[r2SCAN with hybrid band edges] a-Lu0.9Ti0.1O1.55 in contact with GaN (remark: a learned potential made the glass): valence band offset (barrier for holes from GaN into Lu0.9Ti0.1O1.55) = 1.101 eV
[r2SCAN meta-GGA] NaTl-type LiGa: Fermi-level density of states = 0.084 per eV per atom